{"formula": "As2S3O12", "sg": "P21/c", "xc": "HSE06+D3", "heat of formation [eV per atom]": -1.23}
{"formula": "CaPbVCl₆", "sg": "P3̄1c", "xc": "r2SCAN+U+rVV10", "heat of formation [eV per atom]": -1.88}
{"formula": "CsYCuBr₆", "sg": "P1", "xc": "r2SCAN+U+rVV10", "heat of formation [eV per atom]": -1.54}
{"formula": "BaScMg", "sg": "Imma", "xc": "AM05", "remark": "doubtful: it includes the strain energy of another functional's geometry", "heat of formation [eV per atom]": 0.16}
{"formula": "ordered AgSn₀.₅Ge₀.₅S₂", "sg": "Ama2", "xc": "DFT (r2SCAN)", "heat of formation [eV per atom]": -0.33}
{"formula": "NiTiTe₄", "sg": "P2/m", "xc": "r2SCAN+rVV10", "heat of formation [eV per atom]": -0.43}
{"formula": "RhIr₂Sn₃", "sg": "P6₃/mmc", "xc": "DFT (r2SCAN)", "heat of formation [eV per atom]": -0.33}
{"formula": "V3Mo3B4", "sg": "Amm2", "xc": "DFT (r2SCAN)", "heat of formation [eV per atom]": -0.68}
{"formula": "Pd₆AuH₃", "sg": "P1", "xc": "DFT (r2SCAN)", "heat of formation [eV per atom]": -0.10}
{"formula": "Ca₂LaMg₉", "sg": "R3̄m", "xc": "DFT (r2SCAN)", "heat of formation [eV per atom]": -0.10}
{"formula": "Cu₂ZrO₅", "sg": "P2₁/c", "xc": "DFT (r2SCAN)", "heat of formation [eV per atom]": -1.70}
{"formula": "Al₂GeO₅", "sg": "Cmcm", "xc": "DFT (r2SCAN)", "heat of formation [eV per atom]": -2.71}
{"formula": "Fe4F13", "sg": "R3", "xc": "r2SCAN+U", "heat of formation [eV per atom]": -2.44}
{"formula": "tetragonal Sr₂NiWO₆", "xc": "r2SCAN+U", "heat of formation [eV per atom]": -2.63}
{"formula": "GeTe₂", "sg": "I4̄2d", "xc": "DFT (r2SCAN)", "heat of formation [eV per atom]": -0.04}
{"formula": "Rb₃Tl₂AgBr₆", "sg": "C2/m", "xc": "r2SCAN+rVV10", "heat of formation [eV per atom]": -1.34}
{"formula": "Sc2HfO5", "sg": "C2/c", "xc": "r2SCAN+D3(BJ)-ATM", "remark": "doubtful: it includes the strain energy of another functional's geometry", "heat of formation [eV per atom]": -3.83}
{"formula": "Y₂Zn₅Ga", "sg": "Cmcm", "xc": "DFT (r2SCAN)", "heat of formation [eV per atom]": -0.48}
{"formula": "CaZn₂PBr₃", "sg": "Pm", "xc": "DFT (PBEsol)", "heat of formation [eV per atom]": -1.04}
{"formula": "AuIrTe₄", "sg": "P2/m", "xc": "r2SCAN+rVV10", "heat of formation [eV per atom]": -0.24}
{"formula": "Rh5CuZn6", "sg": "Immm", "xc": "DFT (r2SCAN)", "heat of formation [eV per atom]": -0.42}
{"formula": "ZrFeAl₄", "sg": "Pmma", "xc": "DFT (r2SCAN)", "heat of formation [eV per atom]": -0.33}
{"formula": "CaTmCuSe3", "sg": "Cmcm", "xc": "DFT (r2SCAN)", "heat of formation [eV per atom]": -1.73}
{"formula": "TlSrCl₃", "sg": "Cmcm", "xc": "r2SCAN+rVV10", "heat of formation [eV per atom]": -2.21}
{"formula": "PbTi₂O₆", "sg": "P3̄1m", "xc": "B3LYP", "heat of formation [eV per atom]": -2.48}
{"formula": "AgTaO3", "sg": "R-3c", "xc": "r2SCANh", "heat of formation [eV per atom]": -2.25}
{"formula": "Sb2O5", "sg": "C2/c", "xc": "revPBE+D3", "heat of formation [eV per atom]": -1.21, "experiment": "formation enthalpy -971.9 kJ/mol (298 K)"}
{"formula": "SrMgCdH₆", "sg": "P312", "xc": "SCAN+rVV10", "heat of formation [eV per atom]": -0.21}
{"formula": "C₁₃H₁₃NO₄", "sg": "P1̄", "xc": "r2SCAN+rVV10", "heat of formation [eV per atom]": -0.31}
{"formula": "Zn₂OSe", "sg": "I4̄2d", "xc": "r2SCAN+rVV10", "heat of formation [eV per atom]": -1.15}
{"formula": "LaY₂ScSe₄", "sg": "P2/m", "xc": "DFT (r2SCAN)", "heat of formation [eV per atom]": -1.98}
{"formula": "ScNi₂B", "sg": "P6₂22", "xc": "DFT (r2SCAN)", "heat of formation [eV per atom]": -0.56}